Computed values

With MACE-MPA-0 (machine-learned potential), we obtain for YCo2Ge2 (I4/mmm) (biaxially strained by -1.5% in the (001) plane) (remark: without LO-TO splitting) a maximum zone-center phonon frequency (no LO-TO splitting) of 276 cm^-1.